BaAcAg2 in P21/m by r2SCAN meta-GGA => unit-cell volume (8 atoms) 268.8 Å³
Rb5Tl2Pb2F11 in I4/mmm, no. 139 by r2SCAN meta-GGA => unit-cell volume 798.8 Å³, number of atoms in the cell 40, volume per atom 19.97 Å³
Ga2AlInP4 in Amm2 by r2SCAN meta-GGA => unit-cell volume 346.4 Å³, number of formula units Z 2
Cu2Zn2Ga in P3m1, no. 156 by r2SCAN meta-GGA => unit-cell volume 71.05 Å³, number of formula units Z 1
MgCuF4 in P21/c by HISS => unit-cell volume (Z = 2) 133.8 Å³
magnesium ditantalate (MgTa2O6) in C2/m, no. 12 by r2SCAN meta-GGA => unit-cell volume (18 atoms) 222.7 Å³
TiV4Mo in F-43m, no. 216 by r2SCAN meta-GGA => unit-cell volume (Z = 4) 344.4 Å³
Ta4Au in I4/m by HSE06 hybrid DFT => unit-cell volume 179.0 Å³, number of formula units Z 2
Lu6WO12 in R-3, no. 148 by DFT (PBEsol) => unit-cell volume (hexagonal axes, 57 atoms) 721.6 Å³
Tl3MnCl6 in P-1, no. 2 by r²SCAN+U+rVV10 => unit-cell volume 1103 Å³, number of atoms in the cell 40
B3 beryllium telluride by r2SCAN meta-GGA => unit-cell volume (8 atoms) 181.0 Å³, volume per atom 22.63 Å³
Pd2Au5Al in Pbam, no. 55 by r2SCAN meta-GGA => unit-cell volume (16 atoms) 263.4 Å³
Pt2AgAuGa4 in Pm by DFT (PBEsol) => unit-cell volume 131.5 Å³, number of atoms in the cell 8, volume per atom 16.43 Å³
CsTl2GaF6 in Cm by HSE06 hybrid DFT => unit-cell volume 782.8 Å³, number of formula units Z 4, volume per atom 19.57 Å³
LiCa7Mg16F48 in P1, no. 1 by r²SCAN0 => unit-cell volume (72 atoms) 915.8 Å³, volume per atom 12.72 Å³
La2Pt2Au in P4/mbm, no. 127 by PET-OMAD-S (machine-learned potential) => unit-cell volume 232.6 Å³, number of atoms in the cell 10